r2SCAN+rVV10 gives rhombohedral InNb4Te4Se4 (R3m) an atomic volume of 26.4 Å^3/atom.
DFT-r2SCAN predicts that hexagonal TiIrAl (P-62m) has a Fermi-level DOS projected onto Ti 3d orbitals (per eV per Ti atom) of 0.30, a Fermi-level DOS projected onto Ir 5d orbitals (per eV per Ir atom) of 0.084 and a Fermi-level DOS projected onto Al 3p orbitals (per eV per Al atom) of 0.11.
DFT-r2SCAN predicts that tetragonal Ba2RhGa7 (P-4m2) has a ΔHf of -0.51 eV atom⁻¹.
r2SCAN+D3(BJ)-ATM gives Ta_Ca in orthorhombic Ca2Al2O5 (Ima2) (sublattice concentration 1/8) a substitutional energy of 6.49 eV.
r2SCAN+rVV10 gives C20H14ClNO2 (P-1) a m*_DOS (electrons) of 9.5 m₀, an effective DOS Nc (T = 300 K) of 7.3e+20 cm^-3, an energy distance from the lowest conduction band to the next of 0.01 eV, a mh of 10 m₀, a hole DOS effective mass of 7.6 m₀ and an effective DOS Nv (T = 300 K) of 5.2e+20 cm^-3.
DFT-r2SCAN gives LiSmEu2O4 (Pnma) (remark: may be too low, without LO-TO splitting) an ω_max of 644 cm^-1.
DFT-r2SCAN predicts that Ba2SmCu3O7 (Pmmm) has an unscreened free-carrier plasma energy ħω_p of 2.18 eV, a smallest principal value of unscreened ħω_p of 0.49 eV, a lowest plasmon excitation energy of 20.77 eV, a solar absorptance of an opaque sample of 71 %, a fraction of daylight transmitted by a 10-nm-thick film of 69 % and a hyperbolic bandwidth of 0.20 eV.
r2SCAN+rVV10 predicts that the (013) face of orthorhombic CaMgPb (Pnma) has a vacuum work function of 3.55 eV.
DFT-r2SCAN gives BaPtH4 (Immm) an average vibrational frequency of the barium atoms of 81 cm^-1, an average vibrational frequency of the platinum atoms of 88 cm^-1 and an average vibrational frequency of the hydrogen atoms of 1126 cm^-1.
r2SCAN+rVV10 with HSE06 band edges gives the Sr3BiN(110)/InGaSb2(100) [zincblende (110)] heterointerface a band offset CBM(Sr3BiN) − CBM(InGaSb2) of 0.47 eV.
DFT-r2SCAN gives tetragonal Ga2TeS2 (I4_1md) a valence band edge slope dE_v/dT at 300 K with fixed lattice parameters of 0.43 meV/K, a zero-point renormalization of the valence band maximum at fixed lattice parameters of 69 meV and a VBM renormalization at 300 K without thermal expansion of 168 meV.
r2SCAN with HSE06 band edges predicts that P_Si in monoclinic CaMgSi2O6 (C2/c) has a transition level ε(+/-) measured from the VBM of 4.34 eV and a transition level ε(+/-) measured down from the CBM of 2.16 eV.
DFT-r2SCAN predicts that the (010) surface of LiH2AsO4 (Pna21) (ending in Li over 2 O, from the bulk band edges) has a surface ionization potential of 7.99 eV.
DFT-r2SCAN predicts that tetragonal Ba2CaPt2 (P4/mbm) has an unscreened free-carrier plasma energy ħω_p of 1.72 eV, a smallest principal value of unscreened ħω_p of 1.33 eV, a lowest plasmon excitation energy of 7.29 eV, a solar absorptance of an opaque sample of 57 %, a fraction of daylight transmitted by a 10-nm-thick film of 40 % and a hyperbolic bandwidth of 0.00 eV.
r2SCAN+D3(BJ) gives chlorothiazide (C7H6ClN3O4S2) (P1) (ε_biax = +1.5% in the (001) plane, all other strains zero) a calculated minimum direct energy gap of 3.769 eV.
DFT-r2SCAN gives tetragonal Hg2SeS (P-4m2) a shear modulus of 13 GPa and a Young's modulus of elasticity of 35 GPa.